Calculated properties

Within WC, Hg2Be3S4Se [R3m] is found to have a unit-cell volume (hexagonal axes) of 563.8 Å³ and a number of atoms in the cell of 30. fluorite-type vanadium dihydride was studied in DFT-PBEsol, where its unit cell volume (12 atoms) equals 72.20 Å³. GdSn<sub>3</sub> [Pm-3m] was studied in DFT (r2SCAN), where its unit-cell volume (4 atoms) equals 104.1 Å³. Within DFT-PBEsol, MgAgAs-type ErNiSb is found to have a cell volume (12 atoms) of 245.0 Å³. Within DFT (r2SCAN), MoTcP<sub>2</sub> [P-6m2] is found to have a volume of the unit cell (Z = 1) of 56.64 Å³. Ga<sub>6</sub>N<sub>3</sub>P<sub>2</sub>As [Pmm2] was studied in MS-PBEl, where its unit cell volume equals 191.9 Å³ and its number of formula units Z equals 1. nitratine (NaNO3) [R-3c] was studied in SevenNet-l3i5+D3(BJ) (machine-learned potential), where its conventional cell volume (hexagonal axes) equals 373.5 Å³, its number of atoms in the cell equals 30 and its volume per atom equals 12.45 Å³. Within DFT-PBEsol, Pd<sub>6</sub>GeSi<sub>2</sub> [P-62m] is found to have a volume of the unit cell of 127.7 Å³ and a number of atoms in the cell of 9. Mg<sub>3</sub>Ge<sub>2</sub>O<sub>5</sub>(OH)<sub>4</sub> [P31m] was studied in HSE06+D3, where its volume of the conventional unit cell (Z = 1) equals 184.5 Å³. YRh3Ge2 [P6/mmm] was studied in DFT (r2SCAN), where its volume of the conventional unit cell (6 atoms) equals 100.7 Å³ and its volume per atom equals 16.78 Å³. Within r²SCAN+rVV10, HfGe<sub>2</sub>MoTe<sub>3</sub>O<sub>2</sub>F<sub>16</sub> [C2] is found to have a unit cell volume (Z = 4) of 1529 Å³. Within r²SCAN+U+rVV10, Cs<sub>8</sub>Ni<sub>3</sub>O<sub>8</sub> [C2/m] is found to have a volume of the conventional unit cell of 975.8 Å³ and a number of atoms in the cell of 38. pyrite-type ruthenium disulfide [Pa-3] was studied in PET-MAD (a learned potential that was trained on r²SCAN), at its own relaxed structure and not DFT's, where its conventional cell volume equals 179.9 Å³, its number of formula units Z equals 4 and its volume per atom equals 14.99 Å³. CuAu-ordered AlGaAs<sub>2</sub> was studied in DFT-PBEsol, where its unit cell volume (4 atoms) equals 91.23 Å³. Within DFT-PBE, ferroelectric lithium niobate is found to have a unit cell volume (hexagonal axes, 30 atoms) of 325.6 Å³ and a volume per atom of 10.85 Å³. Within DFT (r2SCAN), Bi<sub>3</sub>SbO<sub>7</sub> [P-1] is found to have a cell volume (22 atoms) of 330.2 Å³.